Simulation summary

## Fe₂AlSb [#164]
r²SCAN+rVV10 results
unit cell volume: 1218 Å³
number of formula units Z: 18

## Ni₂InSn [#63]
PBEsol results
unit cell volume: 242.9 Å³
number of atoms in the cell: 16

## V₃Cr₇ [#12]
r2SCAN results
unit cell volume: 257.0 Å³
number of formula units Z: 2

## Na₂PaU₂S₆ [#12]
r²SCAN+rVV10 results
unit cell volume (22 atoms): 556.8 Å³

## POF₂ [#4]
r²SCAN+D4 results
unit cell volume: 234.6 Å³
number of atoms in the cell: 16

## lithium thiophosphate [#121]
MACE-MPA-0 (machine-learned potential) results
unit cell volume (16 atoms): 315.7 Å³

## hexagonal close-packed tantalum
EAM (force field) results
remark: doubtful: it relaxed to a cell whose proportions differ from the given one's by over 8%
unit cell volume (2 atoms): 35.48 Å³

## Mn2SnS4 [Cmmm]
PET-OMat-S (machine-learned potential) results
unit cell volume (Z = 2): 282.1 Å³
volume per atom: 20.15 Å³

## ScInAl2N4 [Pm]
MACE-MPA-0 (machine-learned potential) results
unit cell volume: 102.0 Å³
number of formula units Z: 1
volume per atom: 12.74 Å³

## CsRb₃Cl₂Br₂ [#139]
LDA results
unit cell volume: 584.1 Å³
number of formula units Z: 2
volume per atom: 36.50 Å³

## PbGeNAs [P3m1]
LDA results
unit cell volume (4 atoms): 72.48 Å³
volume per atom: 18.12 Å³

## Lu₇Bi₈ScO₃₂ [#23]
B3LYP results
unit cell volume: 1236 Å³
number of atoms in the cell: 96

## Ti₄MoNi [#123]
HSEsol results
unit cell volume: 88.89 Å³
number of formula units Z: 1
volume per atom: 14.82 Å³

## BaHgS2 [Pa-3]
r²SCAN+rVV10 results
unit cell volume: 472.0 Å³
number of atoms in the cell: 16

## Hf3V2Al6 [Pmmn]
r2SCAN results
unit cell volume (Z = 2): 378.4 Å³

## RuSn5Pb3 [P-62m]
HISS results
unit cell volume: 234.1 Å³
number of atoms in the cell: 9

## RbCuCdS₂ [#67]
r²SCAN+rVV10 results
unit cell volume (Z = 4): 494.0 Å³

## Gd₃YV₄O₁₆ [#21]
r²SCAN+U results
unit cell volume (Z = 2): 655.2 Å³

## Ac2O3 [P-3m1]
r2SCAN results
unit cell volume (5 atoms): 91.70 Å³

## Ti₅Be₂B₄ [#71]
PBEsol results
unit cell volume (Z = 2): 234.3 Å³

## Mg₆LaSc [#123]
r²SCAN-L results
unit cell volume (8 atoms): 191.6 Å³
volume per atom: 23.95 Å³

## MgCd₃Sn₂O₈ [#6]
HSE06 results
unit cell volume: 170.7 Å³
number of formula units Z: 1
volume per atom: 12.19 Å³

## Si₃Ge₂Sn [#119]
r2SCAN results
unit cell volume: 277.0 Å³
number of formula units Z: 2

## lithium orthoantimonate [#13]
PBE results
unit cell volume (Z = 2): 157.0 Å³